Calculations on GeSe (Pnma) (on the lattice of SnSe) with HSE06 yield a computed energy band gap of 1.7 eV. Experiment gives unstrained GeSe (orthorhombic) a band gap of 1.2 eV (approximate value).
With r²SCAN, we obtain for tetragonal AuCa₂Sn (P4/mmm, tetragonal) a formation energy of -0.8 eV atom⁻¹.
Calculations on OsB₂(110) (ruthenium diboride type) covered by Bi(0001) with r2SCAN+rVV10 yield a W_sep of 1.06 J/m^2, a Young contact angle θY of 0 degrees and an interlayer distance at the interface of 2.35 Å.
With PBEsol, we obtain for Ti3AlCo4 (Im-3m) (remark: doubtful) a mixing energy relative to TiCo and AlCo in the Pm-3m structure of -25.98 meV per atom.
Calculations on monoclinic Al₂Ni₈Si (C2/m, monoclinic) with r²SCAN yield a computed energy band gap of 0.0 eV.
Calculations on cubic FeMoV₂ (Fm-3m, cubic) with r²SCAN yield a B0 of 165 GPa.
With r²SCAN, we obtain for monoclinic F₅OSn₂ (C2/m, monoclinic) (at 300 K) a grain-interior phonon thermal conductivity parallel to a at 100 nm grain size of 1.3 W m⁻¹ K⁻¹, a grain-interior phonon thermal conductivity parallel to b at 100 nm grain size of 1.4 W m⁻¹ K⁻¹ and a c-axis κph within one 100 nm crystallite of 1.0 W m⁻¹ K⁻¹.
Calculations on tetragonal Ag₂Zn₃Zr (P4/mmm, tetragonal) with r²SCAN yield a L* (CIELAB colour) of 81, an a* of 6, a CIELAB b* (+ yellow, − blue) of 16 and a C* of 17.